DFT results

TASK predicts that CaFeOTe (P2_1/m) has a total spin moment of 0.00 μB/formula unit. r2SCAN+rVV10 predicts that Tl2UPuSe4 (P2/m) has a total spin moment of 0.00 μB/formula unit. r2SCAN gives Au2P7 (C2/m) a total spin moment of 0.00 μB/formula unit. LDA gives Co2RuNi2Al5 (P4mm) a total spin moment of 0.14 μB/formula unit.